{"formula": "hexagonal strontium tantalum oxide SrTa4O11 (10-12)", "sg": "P6_322", "case": "top layer O, then Ta2O, O and 5 O, from the bulk band edges", "xc": "r2SCAN meta-GGA", "surface electron affinity χ [eV]": 3.09}
{"formula": "monoclinic titanium tin platinum selenide TiSn2Pt2Se10", "sg": "C2/m", "case": "two-dimensional structure, layer count 2", "xc": "optPBE-vdW", "surface electron affinity χ [eV]": 5.56}
{"formula": "monoclinic ZrBrCl", "sg": "P2_1/m", "case": "two-dimensional structure, layer count 2", "xc": "HSE03", "surface electron affinity χ [eV]": 3.89}
{"formula": "SmFe3(BO3)4", "sg": "R32", "case": "(11-23) surface, ending in half a plane of O over half a plane of Fe, B, 2 O, half a plane of O, O, half a plane of B, Fe, 2 O, 2 O, B (out of BO) and 2 Fe, from the bulk band edges", "xc": "r2SCAN+U", "remark": "4f levels left out", "surface electron affinity χ [eV]": 4.46}
{"formula": "tetragonal Sr2SiO3Cl2 (110)", "sg": "I4/m", "case": "top layer half a layer of Cl, then 2 O, from the bulk band edges", "xc": "r2SCAN meta-GGA", "surface electron affinity χ [eV]": 1.74}
{"formula": "tetragonal lithium gadolinium chloride LiGdCl4 (101)", "sg": "I4_1/a", "case": "top layer Cl, then Li, from the bulk band edges", "xc": "HSE06 hybrid DFT", "surface electron affinity χ [eV]": 2.96}
{"formula": "orthorhombic ordered Mg0.75Cd0.25O (110)", "sg": "Pmn2_1", "case": "top layer CdO, then MgO, from the bulk band edges", "xc": "r2SCAN meta-GGA", "surface electron affinity χ [eV]": 3.25}
{"formula": "hexagonal FeInO3 (10-11)", "case": "top layer half a layer of In, then 2 O, from the bulk band edges", "xc": "r2SCAN+U", "surface electron affinity χ [eV]": 3.48}
{"formula": "8H-zinc monosulfide (10-10)", "case": "top layer Zn2S2, then Zn3S3, from the bulk band edges", "xc": "r2SCAN meta-GGA", "surface electron affinity χ [eV]": 3.83, "measured": "ZnS (phase not stated): surface electron affinity = 3.9 eV (300 K)"}
{"formula": "monoclinic zirconium nickel sulfide Zr2NiS4 (010)", "sg": "Cm", "case": "thickness t = 9.1 Å", "xc": "r2SCAN meta-GGA", "surface electron affinity χ [eV]": 4.41}
{"formula": "tetragonal magnesium mercury zinc selenide MgHgZn2Se4 (110)", "sg": "I-42m", "case": "top layer MgHgSe2, then Zn2Se2, from the bulk band edges", "xc": "HSE06 hybrid DFT", "surface electron affinity χ [eV]": 4.26}
{"formula": "rhombohedral lutetium aluminum oxide Lu3AlO6 (10-11)", "sg": "R-3", "case": "top layer half a layer of Lu, then O, from the bulk band edges", "xc": "r2SCAN meta-GGA", "surface electron affinity χ [eV]": 0.29}
{"formula": "monoclinic La2Si3O9 (11-2)", "sg": "C2/m", "case": "top layer O, then O and 2 O, from the bulk band edges", "xc": "HSE06 hybrid DFT", "surface electron affinity χ [eV]": 1.62}
{"formula": "Ba3Co(CN)3", "sg": "P63/m", "case": "(11-20) surface, ending in N over Ba, CN and Ba, from the bulk band edges", "xc": "HSE06 hybrid DFT", "surface electron affinity χ [eV]": 0.86}
{"formula": "monoclinic NiV2O6·4H2O (100)", "sg": "C2/c", "case": "top layer O, then VH, from the bulk band edges", "xc": "HSE06 hybrid DFT", "surface electron affinity χ [eV]": 3.98}
{"formula": "orthorhombic Ba2Si5N8 (010)", "sg": "Pmn2_1", "case": "top layer Si, then 2 N, from the bulk band edges", "xc": "r2SCAN meta-GGA", "surface electron affinity χ [eV]": 0.60}
{"formula": "monoclinic cobalt diphosphide (100)", "sg": "P2_1/c", "case": "top layer P, then Co, from the bulk band edges", "xc": "HSE06 hybrid DFT", "surface electron affinity χ [eV]": 5.10}
{"formula": "tetragonal ordered Hf0.5Ti0.5O2 (001)", "sg": "I-4m2", "case": "top layer O, then Hf, from the bulk band edges", "xc": "r2SCAN meta-GGA", "surface electron affinity χ [eV]": 4.25}
{"formula": "tetragonal strontium calcium germanide SrCaGe (100)", "sg": "P4/nmm", "case": "thickness t = 12.2 Å", "xc": "PBEsol+D3(BJ)", "surface electron affinity χ [eV]": 2.85}
{"formula": "double perovskite barium magnesium tungstate (111)", "case": "top layer half a layer of Mg, then BaO3, from the bulk band edges", "xc": "r2SCAN meta-GGA", "surface electron affinity χ [eV]": 0.88}
{"formula": "Li2(BH4)(NH2)", "sg": "R-3", "case": "(02-21) surface, ending in H over 2 H, from the bulk band edges", "xc": "HSE06 hybrid DFT", "surface electron affinity χ [eV]": 1.23}
{"formula": "rhombohedral ordered In0.5Al0.5As (11-20)", "sg": "R3m", "case": "top layer InAlAs2, then InAlAs2, from the bulk band edges", "xc": "r2SCAN+rVV10", "surface electron affinity χ [eV]": 4.03}
{"formula": "orthorhombic Al2SeO6 (101)", "sg": "Pnnm", "case": "top layer O, then AlO, from the bulk band edges", "xc": "r2SCAN meta-GGA", "surface electron affinity χ [eV]": 4.48}
{"formula": "Sr10(PO4)6S", "sg": "P-3", "case": "(01-11) surface, ending in O over Sr and O, from the bulk band edges", "xc": "HSE06 hybrid DFT", "surface electron affinity χ [eV]": 0.42}
{"formula": "CaAl2Te4", "sg": "P4/nbm", "case": "(100) surface, 8.0 Å film", "xc": "r2SCAN meta-GGA", "surface electron affinity χ [eV]": 3.62}
{"formula": "monoclinic hafnium tin selenide HfSnSe4", "sg": "P2_1/m", "case": "two-dimensional structure, thickness 1 layer", "xc": "r2SCAN+D3(BJ)", "surface electron affinity χ [eV]": 5.18}
{"formula": "PbGe2Br6", "case": "neutral Pb-on-Ge antisite (Pb_Ge) in a sheet, supercell of 27 atoms", "xc": "HSE06 hybrid DFT", "electron affinity χ [eV]": 3.85}
{"formula": "cubic RhSbS (100)", "sg": "P2_13", "case": "top layer SbS, then Rh, from the bulk band edges", "xc": "r2SCAN meta-GGA", "surface electron affinity χ [eV]": 4.32}
{"formula": "tetragonal Bi2O2ClBr", "sg": "P4mm", "case": "two-dimensional structure, layer count 2", "xc": "HSE06@PBE", "surface electron affinity χ [eV]": 4.55}
{"formula": "Mg2HgS3", "sg": "Fdd2", "case": "(010) surface, 18.2 Å film", "xc": "PBEsol+D3", "surface electron affinity χ [eV]": 4.30}
{"formula": "monoclinic zinc tungsten oxide (11-1)", "sg": "P2_1/c", "case": "top layer 2 O, then O, from the bulk band edges", "xc": "HSE06 hybrid DFT", "surface electron affinity χ [eV]": 5.66}
{"formula": "BiMg2VO6", "sg": "Cmcm", "case": "(221) surface, ending in half a plane of O over half a plane of O and O, from the bulk band edges", "xc": "HSE06 hybrid DFT", "surface electron affinity χ [eV]": 3.25}